Simulation summary

Formula, Space group, Method, Remark, Result
Au₂InSnSb₂, "R3m, No. 160", PET-OMat-S (machine-learned potential), -, conventional cell volume (hexagonal axes) 472.6 Å³; number of formula units Z 3
Ta₃Ga₄, "Immm, No. 71", r2SCAN, -, conventional cell volume (14 atoms) 225.6 Å³
MgAu₂Al, "P6₃/mmc, No. 194", r2SCAN+SOC, -, conventional cell volume (Z = 2) 141.6 Å³
Ru₃ZnSiGe, "I4/mmm, No. 139", BEEF-vdW, -, conventional cell volume 326.3 Å³; number of atoms in the cell 24; volume per atom 13.60 Å³
SNF₃, "Pnma, No. 62", HSE06+D3, doubtful: two programs disagree under rev-vdW-DF2, conventional cell volume (20 atoms) 305.8 Å³
InGaSe₂, "P3m1, No. 156", LDA, -, conventional cell volume 408.7 Å³; number of formula units Z 4
RhPd, R-3m, rSCAN, -, "conventional cell volume (hexagonal axes, Z = 3) 85.84 Å³"
Ti₂TaVN₂, "P4mm, No. 99", SevenNet-0 (machine-learned potential), -, conventional cell volume 72.82 Å³; number of atoms in the cell 6
YRh, "Cmcm, No. 63", r2SCAN, -, conventional cell volume 168.4 Å³; number of atoms in the cell 8
berthierite (FeSb₂S₄), -, BLYP, it relaxed far from the starting structure, conventional cell volume (Z = 4) 1108 Å³
V₂RhPt₃, "Pmm2, No. 25", PET-OMat-S (machine-learned potential), -, conventional cell volume 86.84 Å³; number of atoms in the cell 6; volume per atom 14.47 Å³
Au₂CdGeTe₄, "I4̄2m, No. 121", PBEsol, -, conventional cell volume 498.5 Å³; number of atoms in the cell 16
Y₂SnGeO₇, "Cm, No. 8", HSE06, -, conventional cell volume 328.0 Å³; number of formula units Z 2
Ba2BiAlO6, R-3m, r2SCAN, -, "conventional cell volume (hexagonal axes, Z = 6) 855.0 Å³"
LaSiAl, "P6₃/mmc, No. 194", optPBE-vdW, -, conventional cell volume 139.5 Å³; number of formula units Z 2
K₂SnZn₂Te₄, "C2/m, No. 12", PBEsol, -, conventional cell volume 571.2 Å³; number of atoms in the cell 18
MoRuP, "P6̄2m, No. 189", r2SCAN, -, conventional cell volume 121.9 Å³; number of atoms in the cell 9
In3GaB2As6, P3m1, PET-OMat-S+D3(BJ) (machine-learned potential), -, conventional cell volume (12 atoms) 267.3 Å³
ordered In₀.₅Ga₀.₅N, "Pmn2₁, No. 31", PET-OMat-S (machine-learned potential), -, conventional cell volume 110.3 Å³; number of atoms in the cell 8
Ba₃Mg₂Zn, "P4/mmm, No. 123", AM05, -, conventional cell volume 212.9 Å³; number of atoms in the cell 6
SCl₂, "P2₁, No. 4", r2SCAN+rVV10, -, conventional cell volume (Z = 2) 155.1 Å³; volume per atom 25.85 Å³
CaMg₂N₂, "P3̄m1, No. 164", PET-OMAD-S (machine-learned potential), -, conventional cell volume (Z = 1) 65.21 Å³
stibnite Sb₂S₃, "Pnma, No. 62", rev-vdW-DF2, -, conventional cell volume 484.2 Å³; number of atoms in the cell 20
Pt₂AgCu₄, "R3m, No. 160", PET-MAD-S 1.6 (machine-learned potential), -, conventional cell volume (hexagonal axes) 286.2 Å³; number of formula units Z 3
AgPS3, C2/m, PET-MAD-S 1.6 (machine-learned potential), -, conventional cell volume (Z = 4) 442.3 Å³
vacancy-ordered double perovskite Cs₂TiCl₆, -, mBEEF, -, conventional cell volume 1157 Å³; number of formula units Z 4
BiMg₂VO₆, "Cmcm, No. 63", HSE06, -, conventional cell volume 532.8 Å³; number of formula units Z 4; volume per atom 13.32 Å³
CdHgZn2P2Cl2, Pmm2, PET-OMAD-S (machine-learned potential), -, conventional cell volume (8 atoms) 194.5 Å³
Ba₂Bi₅As, "Cm, No. 8", MACE-MPA-0 (machine-learned potential), -, conventional cell volume (Z = 2) 592.7 Å³; volume per atom 37.04 Å³
Pd₇Hg, "Fm3̄m, No. 225", PET-MAD-S 1.6 (machine-learned potential), -, conventional cell volume (32 atoms) 496.5 Å³; volume per atom 15.52 Å³
PaOs₄B₄, "P4₂/n, No. 86", PBEsol, -, conventional cell volume 222.8 Å³; number of formula units Z 2; volume per atom 12.38 Å³
A15 Nb₃Au, -, LDA, -, conventional cell volume 135.4 Å³; number of formula units Z 2; volume per atom 16.93 Å³